Fe2PtPdNi4 (P4/mmm) by EAM (force field) (remark: without LO-TO splitting) => highest zone-center phonon frequency 277 cm⁻¹
Sn₃Fe (Cmce), 119Sn Mössbauer spectrum by r2SCAN => mean isomer shift against CaSnO3 or SnO2 2.25 mm/s
SrLiP (P6̄m2), under biaxial strain of -1.2% in the (112̄0) plane by SG4 => energy relative to the unstrained cell 2.353 meV/atom, mean in-plane stress, positive in tension -1.359 GPa
TiNb2C2 (Immm) by r2SCAN => density 6.633 g/cm³, mean distance to the nearest neighbour 2.158 Å, lattice constant a 3.140 Å, lattice constant b 4.395 Å, lattice constant c 9.349 Å, mean distance from the Ti site to its 4 nearest neighbours 2.181 Å
Ba2PdCu3Sb4 (P-4m2), neutral Sb vacancy (site 1 of 3), 30-atom cell, from the pure elements by PET-OMat-S (machine-learned potential) => formation energy 0.8 eV
PtNa₂Se₂ (Cmc2₁), vacancy on the Se sublattice, at (0, 0.05, 0.26), Wyckoff 4a by r2SCAN with HSE06 band edges (remark: further charges may be stable) => transition level above valence band (0/-1) 1.62 eV, transition level below conduction band (0/-1) 0.20 eV, transition level above valence band (-1/-2) 1.64 eV, transition level below conduction band (-1/-2) 0.19 eV
CsHgPaCl6 (P-31c) by r2SCAN+rVV10 => nearest neighbours (Pa–Cl) 2.55 Å, nearest neighbours (Hg–Cl) 3.51 Å, nearest neighbours (Cs–Cl) 3.84 Å
ScB₄ (P4/mbm) by r2SCAN => bulk modulus 183 GPa
Tl3La3NpS8 (R-3m) by r2SCAN+rVV10 => mean Bader charge (Tl) 0.61 e, mean Bader charge (La) 1.92 e, mean Bader charge (Np) 2.04 e, mean Bader charge (S) -1.20 e
RbLiMn2I8 (P-3) by r2SCAN+U+rVV10 => sizes of spin moments (with spin-orbit coupling, Mn) 4.36 μB, net spin moment (with spin-orbit coupling) 8.26 μB per formula unit
monoclinic AlNbO4 (C2/m), +2% biaxial strain in the (001) plane, other dimensions held by PBEsol => lowest optical phonon at the zone centre (negative if imaginary) 109.2 cm⁻¹, mean electronic relative permittivity 4.210, long-wavelength refractive index (mean over directions) 2.052
Hf₂ScCdN₂ (101̄2) surface (P6₃/mmc) by r2SCAN => surface energy 1.8 J/m²
FeH₁₀C₈O₁₂ (P1̄) by r2SCAN+U+rVV10 => mean spins with what they induce (Fe) 4 μB
CaFeC (P4/nmm) by r2SCAN+rVV10 => bulk modulus 64 GPa
AgK₂I₃ (Pnma) by r2SCAN+rVV10 shifted to the HSE06 gap => refractive index at long wavelengths 1.90, electronic permittivity 3.61, refractive index at 589 nm 1.96, birefringence at long wavelengths 0.007, birefringence at 589 nm 0.011, Abbe number 21
MnCa₂I₆ (P3̄1m), at 0.5 GPa by HSE06 => computed band gap 4.1 eV
ordered TiMoS₂.₅Te₁.₅ (P3m1) by rVV10 => lowest optical phonon at the zone centre (negative if imaginary) 14.04 cm⁻¹
Ga5Al2 (P4/mbm) by r2SCAN => states at the Fermi level per eV per atom of its element (Ga 4s) 0.092, states at the Fermi level per eV per atom of its element (Ga 4p) 0.26, states at the Fermi level per eV per atom of its element (Al 3p) 0.16
CuGa4AlO8 (F-43m), neutral O vacancy (next to 1 Cu and 3 Ga), 28-atom cell, from the pure elements by r2SCAN => formation energy 3.9 eV
C₁₁H₁₄N₂O₅ (P1̄) by r2SCAN+rVV10 => electrons per atom (filled shells, C 2p) 2.7, band centre from the valence band top (filled shells, C 2p) -5.12 eV, electrons per atom (filled shells, H 1s) 0.7, band centre from the valence band top (filled shells, H 1s) -5.31 eV, electrons per atom (filled shells, O 2p) 4.4, band centre from the valence band top (filled shells, O 2p) -3.93 eV
zinc blende ScN (F4̄3m) by HSE06 => formation energy -1.7 eV per atom [measured: ScN (Fm-3m): formation enthalpy = -285 kJ/mol (298 K)]
Zn₆AgPt (P6̄m2) by r2SCAN => wavelength (dip in reflectance) 560 nm, reflectance (dip in reflectance) 45 %
cadmium sulfide (110) (F4̄3m)/Gd₃NbO₇(100) (Cmcm) junction by r2SCAN+rVV10 with HSE06 band edges (remark: 4f levels left out) => valence offset (film less substrate) 0.753 eV, conduction offset (film less substrate) -1.40 eV
Mg(NH3)2I2 (C2/m) by r2SCAN+rVV10 shifted to the HSE06 gap => refractive index at long wavelengths 1.81, electronic permittivity 3.29, refractive index at 589 nm 1.85, birefringence at long wavelengths 0.072, birefringence at 589 nm 0.078, Abbe number 30
CaFeSbO5 (C2/c), (011) surface by r2SCAN+U (remark: perhaps lowered by a distortion) => surface energy 1.2 J/m²
SnIn₂CdP₄ (I4̄2m) by r2SCAN => net magnetic moment 0.0 μB per atom
NiMn₃P₂ (Pmc2₁) by r2SCAN => states at the Fermi level 0.16 per eV per atom
amorphous Ge19Te44S37 by r2SCAN+rVV10 (remark: a learned potential made the glass; the alloy has partly unmixed) => mean Born charge (Ge) 2.78 e, mean Born charge (S) -1.58 e, mean Born charge (Te) 0.12 e
MgHg2Cd2Se5 (I-4m2), electrons by HSE06 + SOC => highest power factor over relaxation time (300 K) 1.2 ×10¹⁰ W/(m K² s), highest power factor over relaxation time (600 K) 3.2 ×10¹⁰ W/(m K² s), highest power factor over relaxation time (900 K) 5.7 ×10¹⁰ W/(m K² s)
AlAgSeS (I2₁2₁2₁), holes by r2SCAN + SOC => Seebeck coefficient at 300 K (doping 1e+18 per cm³) 618 μV/K, Seebeck coefficient at 300 K (doping 1e+19 per cm³) 423 μV/K, Seebeck coefficient at 300 K (doping 1e+20 per cm³) 251 μV/K, Seebeck coefficient at 300 K (doping 1e+21 per cm³) 135 μV/K
ZrSr₆O₈ (Fm3̄m) by HSE06 => volume 17 Å³ per atom
KFePO4 (P21/c) by r2SCAN+U => formation energy -2.3 eV per atom